Simulation summary

Within r2SCAN+rVV10, NaSrHg (space group Pnma) is found to have a shear modulus of 9 GPa and a modulus of elasticity of 24 GPa.

Within rVV10, neutral antisite Sb on the Te sublattice (next to 3 Bi) in Bi₂Sb₂SeTe₅ (space group C2/m) (supercell size: 40 atoms) is found to have a calculated occupied-unoccupied gap of 0.000 eV.

Within DFT (r2SCAN), Y₃PdGa₅ (space group P6̄2m) is found to have a 400–700 nm absorption cross section per volume of a sphere in water in the small-particle limit of 12 μm²/μm³ and a 700–1350 nm absorption cross section per volume of a sphere in water in the small-particle limit of 3.6 μm²/μm³.

Within r2SCAN+rVV10, AuSn2Sb (space group R3m) is found to have an occupation n_5s per Sb atom of 1.7, a mean energy of the filled antimony 5s states measured from the Fermi level of -9.02 eV, an occupation n_5p per Sb atom of 3.2 and a mean energy of the filled antimony 5p states measured from the Fermi level of -2.94 eV.

Within r2SCAN+rVV10, non-crystalline 43.9Al₂O₃·36SrO·20.1TiO₂ (remark: a learned potential made the glass) is found to have a high-frequency dielectric constant of 3.06 and an εs of 10.7.

Within r2SCAN + spin-orbit coupling, n-type conduction in Mg₂SnGeP₄ (space group I4̄) is found to have a 300 K Seebeck coefficient when doped to 1e+18 carriers per cubic centimeter of -551 μV/K, a 300 K Seebeck coefficient when doped to 1e+19 carriers per cubic centimeter of -354 μV/K, a 300 K Seebeck coefficient when doped to 1e+20 carriers per cubic centimeter of -173 μV/K and a 300 K Seebeck coefficient when doped to 1e+21 carriers per cubic centimeter of -60 μV/K.

CaPt₂Al (space group Pmmn) was studied in DFT (r2SCAN), where its resistivity × MFP, worst axis equals 49.3 ×10⁻¹⁶ Ω m².

In₅BiSe (space group P3) was studied in r2SCAN+rVV10, where its mean atomic volume equals 28.7 Å³/atom.

Ag4HfTe4 (space group I-42m) was studied in DFT (r2SCAN) (remark: with spin-orbit coupling), where its energy relative to competing phases equals 31 meV/atom.

Pnma Co2Si(100) on I-42d AgGaTe2(110) was studied in r2SCAN+rVV10, where its minimum interfacial distance equals 2.32 Å and its interface dipole (ID) equals -0.48 eV.

TiRh3Ge2 (space group P63/mmc) was studied in DFT (r2SCAN), where its magnitude of CQ(Ge) equals 46.2 MHz and its highest ν_NQR(Ge) equals 7.70 MHz.

ZrMoAl₆ (space group P4/mmm) was studied in DFT (r2SCAN), where its wavelength of the reflectance dip equals 550 nm and its reflectivity at the dip equals 48 %.